Calculated properties

When tetragonal Eu1 N4 P2 (I-4) is calculated with PBE, the net magnetic moment is 7.0 μB per formula unit. When Sr3Fe2SnS9 (P-3m1) is calculated with PBEsol (remark: another spin order may be lower), the net magnetic moment is 5.37 μB per formula unit. We ran HSE06 on ZnTiWO6 (P1) and found that its net magnetic moment is 0.00 μB per formula unit. When HfZrSe2 (P-6m2) is calculated with r2SCAN+rVV10, the net magnetic moment is 0.00 μB per formula unit. We ran r2SCAN on orthorhombic As1 Cu7 F5 O7 (Fdd2) and found that its net magnetic moment is 0.00 μB per formula unit. When tetragonal Na1 P1 S4 Zn1 (I-4) is calculated with r2SCAN+rVV10, the net magnetic moment is 0.00 μB per formula unit. We ran r2SCAN on AgIn2I3 (Pnma) and found that its net magnetic moment is 0.00 μB per formula unit. When BaSnSb2 (I4/mcm) is calculated with r2SCAN+rVV10, the net magnetic moment is 0.00 μB per formula unit. When trigonal Co2 Mo1 Ti3 (P-3m1) is calculated with PBEsol, the net magnetic moment is 0.15 μB per formula unit. When tetragonal Al2 Co5 Ti3 (P4/mmm) is calculated with rMS-RPBEl (remark: another spin order may be lower), the net magnetic moment is 3.17 μB per formula unit. We ran r2SCAN on tetragonal Cu4 Nb5 Si4 (I4/m) and found that its net magnetic moment is 0.00 μB per formula unit. When tetragonal Co2 Ta1 (I4/mmm) is calculated with PBEsol+SOC (remark: other calculations of this phase find no net moment), the net magnetic moment is 1.96 μB per formula unit. When monoclinic Bi12 Cu12 Eu1 S36 Sr11 (Pm) is calculated with r2SCANh (remark: the magnetic order is undecided), the net magnetic moment is 7.00 μB per formula unit. We ran r2SCAN on tetragonal Am1 Cl1 F1 (P4/nmm) and found that its net magnetic moment is 0.00 μB per formula unit. We ran r2SCAN+rVV10 on LiRhRuI6 (Fdd2) and found that its net magnetic moment is 0.00 μB per formula unit. When monoclinic Li5 O5 Sb1 (C2/m) is calculated with r2SCAN, the net magnetic moment is 0.00 μB per formula unit. We ran r2SCAN on hexagonal Al1 Gd1 Ni2 (P63/mmc) and found that its net magnetic moment is 0.00 μB per formula unit. When Mo2Ni3P (Fd-3m) is calculated with r2SCAN (remark: the magnetic order is undecided), the net magnetic moment is 0.7 μB per formula unit. We ran r2SCAN+rVV10 on CO2 (Pa-3) and found that its net magnetic moment is 0.00 μB per formula unit. We ran r2SCAN on Pr3Rh7Pd2 (R-3m) (remark: 4f moments left out) and found that its net magnetic moment is 0.00 μB per formula unit. We ran LDA on hexagonal Al5 Co3 Ir2 (P-6m2) (remark: another spin order may be lower) and found that its net magnetic moment is 2.76 μB per formula unit. When trigonal Co1 Mg1 O2 (P3m1) is calculated with r2SCAN (remark: not the ground state), the net magnetic moment is 3.00 μB per formula unit. We ran PBEsol on tetragonal Co5 Cu1 Mo1 Ta1 (P4/mmm) and found that its net magnetic moment is 0.36 μB per formula unit. When rhombohedral Er1 O2 Pd1 (R-3m) is calculated with HSE06 (remark: another spin order may be lower), the net magnetic moment is 2.78 μB per formula unit. We ran r2SCAN+rVV10 on orthorhombic Mg1 P4 Pd5 (Pmm2) and found that its net magnetic moment is 0.00 μB per formula unit. When cubic Ba2 Cr1 O6 Sb1 (Fm-3m) is calculated with r2SCAN+rVV10, the net magnetic moment is 0.00 μB per formula unit. When orthorhombic Mg2 N3 Nb1 (Cmc21) is calculated with r2SCAN, the net magnetic moment is 0.00 μB per formula unit. When orthorhombic B2 Cs1 O6 Pa1 (Pmn21) is calculated with r2SCAN, the net magnetic moment is 0.00 μB per formula unit. When InTi4N3 (P-6m2) is calculated with r2SCAN, the net magnetic moment is 0.00 μB per formula unit. We ran r2SCAN on monoclinic Ba2 Li2 Tl1 (C2/c) and found that its net magnetic moment is 0.97 μB per formula unit. When FeRhPtNi (Pmmm) is calculated with LDA+SOC (remark: another spin order may be lower), the net magnetic moment is 4.44 μB per formula unit. When monoclinic scandium oxyfluoride (P21/c) is calculated with r2SCANh, the net magnetic moment is 0.00 μB per formula unit.